First-principles data

1. rock-salt HfN: DFT (PBE) cell volume V (Z = 4) 93.25 Å³
2. tetragonal InSb in P4/nmm: DFT-LDA unit cell volume (Z = 2) 106.3 Å³
3. monoclinic InZn in C2/m: mBEEF volume of the unit cell 81.52 Å³, number of atoms in the cell 4
4. rhombohedral Li3Cu2Cr5Se10 in R3m: r2SCAN+rVV10 cell volume (hexagonal axes) 1107 Å³, number of formula units Z 3, volume per atom 18.45 Å³
5. tetragonal ZnAl2SnAs4 in I-42m: vdW-DF3-opt1 unit-cell volume (Z = 2) 381.2 Å³, volume per atom 23.83 Å³
6. hexagonal ordered Ge0.25Si0.75 in P-6m2: r2SCAN+rVV10 unit cell volume (8 atoms) 164.5 Å³
7. orthorhombic U2MnC3 in Immm: r2SCAN meta-GGA cell volume (Z = 2) 159.6 Å³, volume per atom 13.30 Å³
8. monoclinic Bi2InSbTe6 in Pm: r2SCAN+rVV10 unit cell volume (Z = 1) 335.3 Å³
9. hexagonal ZrAuIn in P-6m2: PET-OMAD-S (machine-learned potential) unit-cell volume (Z = 1) 59.24 Å³
10. tetragonal CeNiSi in I4_1md: HSE06 hybrid DFT cell volume V 217.8 Å³, number of atoms in the cell 12
11. monoclinic PdAuAg4 in C2/m: EAM (force field) conventional cell volume 197.2 Å³, number of formula units Z 2, volume per atom 16.43 Å³
12. InBF4 in I41/amd: r2SCAN+rVV10 cell volume V 349.9 Å³, number of atoms in the cell 24
13. LiNb3V8In4 in Pm-3m: r2SCAN meta-GGA conventional cell volume 271.4 Å³, number of atoms in the cell 16
14. rhombohedral In3GaH12 in R-3m: SevenNet-0 (machine-learned potential) unit-cell volume (hexagonal axes) 731.0 Å³, number of formula units Z 3
15. triclinic Y5ScWO12 in P1: PET-MAD-S 1.6 (machine-learned potential) cell volume (19 atoms) 250.6 Å³, volume per atom 13.19 Å³
16. ScCo2CSi in Fmm2: DFT (PBEsol) cell volume 217.9 Å³, number of atoms in the cell 20
17. rhombohedral ordered Cs0.25K0.75HS in R3m: SevenNet-0 (machine-learned potential) volume of the unit cell (hexagonal axes, 36 atoms) 947.9 Å³, volume per atom 26.33 Å³
18. rhombohedral Pb3CdTe4 in R-3m: DFT (PBEsol) volume of the unit cell (hexagonal axes) 760.3 Å³, number of formula units Z 3
19. tetragonal Na2PbO2 in I4/mmm: SevenNet-l3i5 (machine-learned potential) volume of the conventional unit cell 163.2 Å³, number of formula units Z 2
20. orthorhombic Pb2CdSnS4 in Cmmm: DFT (PBEsol) unit-cell volume 378.9 Å³, number of atoms in the cell 16, volume per atom 23.68 Å³
21. orthorhombic IrIn2BiO8 in Cmmm: r2SCAN meta-GGA (remark: not the ground state) cell volume 304.2 Å³, number of formula units Z 2
22. tetragonal BaO in P4/nmm: r2SCANh unit cell volume (4 atoms) 81.44 Å³
23. PbTiO3 in Amm2: PET-OMAD-S (machine-learned potential) cell volume 123.6 Å³, number of atoms in the cell 10
24. rhombohedral RuFe3Si4 in R3: DFT-LDA volume of the conventional unit cell (hexagonal axes) 267.2 Å³, number of formula units Z 3
25. trigonal Lu2ScZn9 in P-3m1: PET-OMAD-S (machine-learned potential) volume of the unit cell 205.7 Å³, number of atoms in the cell 12
26. mitrofanovite Pt3Te4: r2SCAN meta-GGA volume of the unit cell (hexagonal axes) 512.7 Å³, number of formula units Z 3, volume per atom 24.42 Å³
27. AgIn5 in Cmmm: r2SCAN meta-GGA cell volume V (Z = 2) 290.8 Å³
28. tetragonal RuAl2 in I4/mmm: r2SCAN meta-GGA unit cell volume (6 atoms) 82.31 Å³
29. LaBiAl2O6 in I-42m: SevenNet-l3i5+D3(BJ) (machine-learned potential) cell volume V 216.3 Å³, number of atoms in the cell 20
30. NbMo4Si in Amm2: PET-OMat-S (machine-learned potential) unit cell volume (12 atoms) 187.4 Å³, volume per atom 15.62 Å³
31. monoclinic Au3In2Ag in C2/m: rev-vdW-DF2 volume of the unit cell 239.7 Å³, number of formula units Z 2, volume per atom 19.97 Å³
32. orthorhombic SnGeO4 in Cmmm: MACE-MPA-0 (machine-learned potential) conventional cell volume 133.5 Å³, number of formula units Z 2